DFT results

crystal, space group, system, theory, Cu solution enthalpy [eV], ΔH_sol(Cu) at saturation [eV], relaxation volume of the Cu solute [Å3], ΔH_sol(saturation) − ΔH_sol(elemental reference) [eV]
Ti3WC4, R-3m, dilute Cu solute, DFT-r2SCAN, 3.36, 3.36, 8.9, 0.00
Hf2ZrNbMoC5, P63mc, dilute Cu solute, DFT-r2SCAN, 2.59, 2.59, 9.8, 0.00